Simulation summary

When anatase-type ZrO2 (I41/amd) is calculated with PBEsol, the unit cell volume is 170.2 Å³ and the number of formula units Z is 4. When In2GeSe (I-42d) is calculated with r²SCAN+rVV10, the unit cell volume (Z = 4) is 466.9 Å³ and the volume per atom is 29.18 Å³. We ran r²SCAN+U on CrW12Mo11O48 (Cmmm) and found that its unit cell volume (144 atoms) is 1682 Å³ and its volume per atom is 11.68 Å³. We ran PBEsol on Hg3Mg2Se5 (R3m) and found that its unit cell volume (hexagonal axes) is 833.4 Å³ and its number of formula units Z is 3. We ran r²SCAN on K3O4Br (I4/mmm) and found that its unit cell volume (16 atoms) is 357.9 Å³ and its volume per atom is 22.37 Å³. We ran HSE12s on LaIrZn (Imma) and found that its unit cell volume (12 atoms) is 232.5 Å³. When AuAl3P2Te2 (P-4m2) is calculated with r²SCAN+rVV10, the unit cell volume is 198.0 Å³, the number of formula units Z is 1 and the volume per atom is 24.75 Å³. When MgZn4O5 (Cmc21) is calculated with HSE06, the unit cell volume is 476.4 Å³ and the number of atoms in the cell is 40. We ran PBE on Zn4S3Se (Cm) and found that its unit cell volume (16 atoms) is 335.9 Å³. We ran PET-OMat-S (machine-learned potential) on EuCd2Sb2 (P-3m1) and found that its unit cell volume is 152.2 Å³, its number of formula units Z is 1 and its volume per atom is 30.44 Å³. When Cs2KGdCl6 (Fm-3m) is calculated with r²SCAN+rVV10, the unit cell volume is 1380 Å³ and the number of atoms in the cell is 40. When Ir2CrGaO8 (Immm) is calculated with SevenNet-0 (machine-learned potential), the unit cell volume (Z = 2) is 259.6 Å³. We ran PET-OMat-S (machine-learned potential) on hexagonal sodium phosphide and found that its unit cell volume (Z = 2) is 189.1 Å³. When Er8AuAl7O24 (P-1) is calculated with r²SCAN0, the unit cell volume (40 atoms) is 409.2 Å³. When LiCrPO4 (I-4) is calculated with PET-OMat-S (machine-learned potential), the unit cell volume is 176.9 Å³ and the number of atoms in the cell is 14. We ran MACE-MPA-0 (machine-learned potential) on ScCuMn2S4 (P4/mmm) and found that its unit cell volume (8 atoms) is 131.3 Å³ and its volume per atom is 16.42 Å³.